Simulation summary

formula	space group	system	method	remark	result
monoclinic Tl3PaV2Te6	C2/m, No. 12	-	HSE06 hybrid DFT	-	theoretical smallest direct band-gap energy E_g,dir 1.37 eV
CaBi2	I41/amd	-	r²SCAN+rVV10	-	volume-normalized absorption cross section of a small nanosphere in water (400–700 nm) 19 μm²/μm³; volume-normalized absorption cross section of a small nanosphere in water (700–1350 nm) 4.2 μm²/μm³
tetragonal Sc5CoPd4	P4/mmm, No. 123	-	r2SCAN meta-GGA	-	ε″ (interband, 3 eV) 6.7; ε″ (interband, 5 eV) 13
BiWO4F	C2/m	-	r2SCAN meta-GGA	-	number of 2p electrons per oxygen atom in filled states 4.8; centroid of the occupied O 2p PDOS (E_VBM = 0) -2.20 eV; number of 2p electrons per fluorine atom in filled states 5.6; centroid of the occupied F 2p PDOS (E_VBM = 0) -2.52 eV
monoclinic CsAgTeS3	P2_1/c, No. 14	-	r²SCAN + spin-orbit coupling	-	spin splitting of the valence band 0.00 meV; linear-in-k valence-band spin-splitting parameter 0.00 eV Å; CB spin splitting 0.00 meV; spin-splitting coefficient α for conduction electrons 0.00 eV Å
monoclinic Cs2Ba3Cu2Sb2S10	C2/m, No. 12	-	r²SCAN+rVV10	-	cell volume per atom 26 A^3/atom
BiAlSb2S6	R3m	-	optB88-vdW	doubtful: it includes the strain energy of another functional's geometry	formation energy from the elements -0.6 eV per atom
orthorhombic ordered In0.5Ga0.5F2	Cmcm, No. 63	-	r²SCAN + spin-orbit coupling	-	spin splitting of the valence band 0.00 meV; linear-in-k valence-band spin-splitting parameter 0.00 eV Å; CB spin splitting 0.00 meV; spin-splitting coefficient α for conduction electrons 0.00 eV Å
KLaHf2Te2O12	P-3	-	r2SCAN meta-GGA	-	mass density 5.93 g/cm³; signed distance to the hull of all other phases (positive above) 46 meV/atom; cohesive energy E_c 5.59 eV per atom
24R-SiC	R3m	interstitial Si, in the growth that favours it most	r²SCAN with HSE06 band edges	further charges may be stable	defect formation energy ΔH_D,q (q = +4, E_F = E_V) 2.71 eV; defect formation energy ΔH_D,q (q = +3, E_F = E_V) 4.01 eV; defect formation energy ΔH_D,q (q = +2, E_F = E_V) 4.95 eV; defect formation energy ΔH_D,q (q = +1, E_F = E_V) 7.39 eV
tetragonal CdCuZn2	P4/mmm, No. 123	-	DFT-LDA	-	density of states within about 0.2 eV of the Fermi energy 0.224 states/eV per atom
Na2Li(NH2)3	P42/m	Na vacancy, site 2a at 0 0 0	r²SCAN with HSE06 band edges	further charges may be stable	number of unpaired electrons (q = 0) 1; number of unpaired electrons (q = -1) 0.00
Ba4TiRe2O12	R-3m	-	r²SCAN+U	-	theoretical energy gap 0.0 eV
monoclinic C8H6FKO3	P2_1/c, No. 14	-	HSE06 hybrid DFT	-	theoretical energy gap 4.6 eV
BiO2	C2/c	-	r2SCAN meta-GGA	-	electron Fröhlich coupling constant 1.84; binding energy of the electron polaron 94 meV; m*_pol (electron) 1.1 m_0; Fröhlich coupling constant α for holes 3.43; E_b (hole polaron) 180 meV; polaron-renormalised hole mass 6.4 m_0
cubic RhCu7	Fm-3m, No. 225	-	HSE06 hybrid DFT	-	cell volume per atom 12 A^3/atom